NaNF6 [Fm-3m] was studied in MACE-MPA-0 (machine-learned potential), where its cell volume equals 421.5 Å³, its number of atoms in the cell equals 32 and its volume per atom equals 13.17 Å³.
Ga3Al5N7P [P3m1, trigonal] was studied in r2SCAN meta-GGA, where its cell volume equals 187.0 Å³ and its number of formula units Z equals 1.
Within r2SCAN meta-GGA, BeMgCd2Te2Se2 [Cmm2] is found to have a cell volume (16 atoms) of 447.9 Å³.
BaSeO3 [P21/m, monoclinic] was studied in r2SCAN meta-GGA, where its cell volume (Z = 2) equals 174.9 Å³.
Within MS2, MgAl [Imma, orthorhombic] is found to have a cell volume (Z = 8) of 304.1 Å³ and a volume per atom of 19.01 Å³.
Y2SnN [R-3m, rhombohedral] was studied in r2SCAN+D3(BJ), where its cell volume (hexagonal axes) equals 245.9 Å³ and its number of formula units Z equals 3.
Pb6Se3S2 [C2/m, monoclinic] was studied in r2SCAN meta-GGA, where its cell volume equals 649.1 Å³, its number of formula units Z equals 2 and its volume per atom equals 29.50 Å³.
AgBiTe2 [R3m] was studied in r2SCAN meta-GGA, where its cell volume (hexagonal axes, Z = 3) equals 401.9 Å³.
Na2ZnTiO4 [Pc, monoclinic] was studied in r2SCAN meta-GGA, where its cell volume (16 atoms) equals 219.2 Å³.
Pt3Pd [Pm-3m] was studied in optB86b-vdW, where its cell volume (Z = 1) equals 60.90 Å³.
Within r2SCAN+rVV10, Cu2MgGeTe4 [Pmn21, orthorhombic] is found to have a cell volume (16 atoms) of 448.3 Å³.
NbN [Fm-3m, cubic] was studied in HSE12s, where its cell volume (8 atoms) equals 83.36 Å³.
Within r2SCAN meta-GGA, BaAg2Sn2 [I4/mmm] is found to have a cell volume of 270.4 Å³ and a number of atoms in the cell of 10.
Within SevenNet-0 (machine-learned potential), La2TiScO6 [P4/mmm, tetragonal] is found to have a cell volume of 129.5 Å³ and a number of atoms in the cell of 10.
TlAgZn14S16 [Imm2, orthorhombic] was studied in r2SCANh, where its cell volume equals 1297 Å³ and its number of atoms in the cell equals 64.
TaNbV2O10 [Amm2, orthorhombic] was studied in PBEsol+U, where its cell volume (28 atoms) equals 432.4 Å³.
Within BLYP, Ga3AlN3As [P3m1, trigonal] is found to have a cell volume of 118.4 Å³, a number of formula units Z of 1 and a volume per atom of 14.80 Å³.
AlSb [P63/mmc, hexagonal] was studied in HSEsol, where its cell volume equals 90.60 Å³ and its number of atoms in the cell equals 4.
ZrTiGe [I4/mmm, tetragonal] was studied in TPSS, where its cell volume equals 212.4 Å³, its number of atoms in the cell equals 12 and its volume per atom equals 17.70 Å³.
PdNiCo2Sn4 [P-3m1] was studied in vdW-DF-C09, where its cell volume (8 atoms) equals 141.5 Å³.
Within GGA-PBEsol, AsO2 [P42/mnm, tetragonal] is found to have a cell volume of 65.80 Å³ and a number of atoms in the cell of 6.
Within r2SCAN+U, Cu2MnPaO6 [P1, triclinic] is found to have a cell volume of 117.1 Å³, a number of atoms in the cell of 10 and a volume per atom of 11.71 Å³.
MnP-type PdGe [Pnma, orthorhombic] was studied in DFT-LDA, where its cell volume (Z = 4) equals 124.5 Å³.
Within MACE-MPA-0 (machine-learned potential), Ba3Y4O9 [R3, rhombohedral] is found to have a cell volume (hexagonal axes, Z = 3) of 845.4 Å³.
YScGaN3 [I4mm] was studied in GGA-PBEsol, where its cell volume (12 atoms) equals 144.2 Å³ and its volume per atom equals 12.02 Å³.
CuGePS [R3m, rhombohedral] was studied in r2SCAN meta-GGA, where its cell volume (hexagonal axes) equals 224.5 Å³, its number of atoms in the cell equals 12 and its volume per atom equals 18.71 Å³.
Within r2SCAN meta-GGA, Cs2ZnF5 [P4/mmm, tetragonal] is found to have a cell volume (Z = 1) of 170.1 Å³ and a volume per atom of 21.26 Å³.
BaPdSe2O6 [C2/c, monoclinic] was studied in MACE-MPA-0 (machine-learned potential), where its cell volume equals 713.4 Å³, its number of atoms in the cell equals 40 and its volume per atom equals 17.83 Å³.
Within r2SCAN meta-GGA, WMo2 [P-3m1, trigonal] is found to have a cell volume of 47.19 Å³ and a number of atoms in the cell of 3.
Pd4Pt3Cu4 [Immm] was studied in r2SCAN meta-GGA, where its cell volume (Z = 2) equals 306.2 Å³.
Within r2SCAN meta-GGA, Sc4SbS2 [Cmcm, orthorhombic] is found to have a cell volume (28 atoms) of 571.5 Å³.
PH2F3 [Cmc21, orthorhombic] was studied in r2SCAN+D4, where its cell volume equals 267.1 Å³ and its number of atoms in the cell equals 24.